Computed values

Calculations on Co3Ag2Cu [C2/m] with EAM (force field) yield a unit cell volume of 162.2 Å³ and a number of atoms in the cell of 12.